Computed values

Q: What does r2SCAN give for tetragonal zirconium dihydride?
A: The unscreened Drude plasma energy is 3.73 eV, the position of the lowest plasmon resonance is 10.88 eV, the plasmonic figure of merit −ε′/ε″ at 633 nm is 0.03, the percentage of solar radiation absorbed by an opaque slab is 45 %, the visible light transmission (VLT) through a 10 nm film is 28 % and the hyperbolic bandwidth is 0.00 eV.

Task: estimate the r²SCAN+rVV10 result for BiInS2 [C2/m, #12].
Answer: absorptive part of the interband relative permittivity at 3 eV 10 and absorptive part of the interband relative permittivity at 5 eV 10